Simulation summary

formula & space group & case & method & result \\
\hline
Ti4FeNi & Cmmm & (100) surface, 8.4 Å film & PBEsol+DMFT & linear specific heat coefficient γ 18.618 mJ/(mol K²) \\
tetragonal Y2Fe3Si5 & P4/mnc & - & DFT (r2SCAN) & E above hull 6 meV/atom; energy of cohesion 5.11 eV atom⁻¹; DOS at the Fermi level 0.26 per eV per atom; bare linear specific-heat coefficient γ_b 6.2 mJ/(mol K²); calculated density 5.52 g/cm³ \\
orthorhombic Zr3NiIr2ZnGa2 & Amm2 & - & DFT (r2SCAN) & E above hull 24 meV/atom; energy of cohesion 5.59 eV atom⁻¹; DOS at the Fermi level 0.53 per eV per atom; bare linear specific-heat coefficient γ_b 11.16 mJ/(mol K²); calculated density 10.26 g/cm³; ΔH_f (incl. SOC) -0.792 eV atom⁻¹ \\
YCo4Ge6 & I-42m & - & DFT (r2SCAN) & E above hull 18 meV/atom; energy of cohesion 4.48 eV atom⁻¹; DOS at the Fermi level 0.40 per eV per atom; bare linear specific-heat coefficient γ_b 10.4 mJ/(mol K²); calculated density 7.64 g/cm³ \\
monoclinic Y4NiSeS2 & P2/m & - & DFT (r2SCAN) & E above hull 60 meV/atom; energy of cohesion 5.40 eV atom⁻¹; DOS at the Fermi level 0.53 per eV per atom; bare linear specific-heat coefficient γ_b 10.08 mJ/(mol K²); calculated density 5.21 g/cm³ \\
hexagonal LaPt2Zn3 & P6/mmm & - & DFT (r2SCAN) & E above hull 29 meV/atom; energy of cohesion 4.06 eV atom⁻¹; DOS at the Fermi level 0.42 per eV per atom; bare linear specific-heat coefficient γ_b 5.88 mJ/(mol K²); calculated density 11.07 g/cm³; ΔH_f (incl. SOC) -0.757 eV atom⁻¹ \\
hexagonal Mg3Ir2RhAl3 & P-62m & - & PBEsol+DMFT & linear specific heat coefficient γ 9.135 mJ/(mol K²) \\
tetragonal Al2SiS & I-42d & - & DFT (r2SCAN) & constant-volume heat capacity at 50 K 13.6 J/(mol K); constant-volume heat capacity at 100 K 38.4 J/(mol K); constant-volume heat capacity at 200 K 71.2 J/(mol K); constant-volume heat capacity at 298 K 84.4 J/(mol K); constant-volume heat capacity at 600 K 95.6 J/(mol K); constant-volume heat capacity at 1000 K 98.0 J/(mol K) \\